First-principles data

purple plague (gold dialuminide) / r²SCAN / volume of the unit cell (Z = 4): 217.1 Å³
Zn2PN3 (space group Cmc21) / vdW-DF2 / volume of the unit cell: 272.6 Å³ / number of atoms in the cell: 24
Ba2ZrGeO6 (space group P4/mmm) / r²SCAN / volume of the unit cell: 133.5 Å³ / number of atoms in the cell: 10
Sc2Ag2SF6 (space group Fd-3m) / r²SCAN / volume of the unit cell: 1358 Å³ / number of atoms in the cell: 88 / volume per atom: 15.43 Å³
Ca2SrTe3 (space group Immm) / GGA-PBEsol / volume of the unit cell: 393.6 Å³ / number of formula units Z: 2
GaCa2LiO4 (space group P4/mmm) / GGA-PBE / volume of the unit cell: 98.57 Å³ / number of formula units Z: 1
Sc2C (discandium carbide) (space group Pnnm) / optB86b-vdW / volume of the unit cell: 100.1 Å³ / number of atoms in the cell: 6
Cu8Ga7SbO16 (space group C2/m) / r2SCANh / volume of the unit cell (Z = 2): 728.3 Å³ / volume per atom: 11.38 Å³
AgGa (space group Pm-3m) / r2SCAN+D3(BJ) / volume of the unit cell: 33.80 Å³ / number of formula units Z: 1 / volume per atom: 16.90 Å³
C6H14CuN4O12 (space group P-1) / r2SCAN+D3(BJ) / volume of the unit cell: 323.2 Å³ / number of formula units Z: 1 / volume per atom: 8.735 Å³
ilmenite-type magnesium metagermanate / rigid-ion Morse (force field) / volume of the unit cell (hexagonal axes): 297.8 Å³ / number of atoms in the cell: 30
GeSiS (space group P2) / r2SCAN+rVV10 / volume of the unit cell: 515.3 Å³ / number of atoms in the cell: 24
MnLi4Te4 (space group I-42m) / GGA-PBEsol / volume of the unit cell: 476.3 Å³ / number of atoms in the cell: 18
ScLaMgO4 (space group Aem2) / r²SCAN / volume of the unit cell (Z = 4): 353.0 Å³
NiIr3Sb12 (space group R-3) / r2SCAN+rVV10 / volume of the unit cell (hexagonal axes): 1195 Å³ / number of atoms in the cell: 48
Ga3InTe3S (space group Cm) / rev-vdW-DF2 / volume of the unit cell: 475.6 Å³ / number of atoms in the cell: 16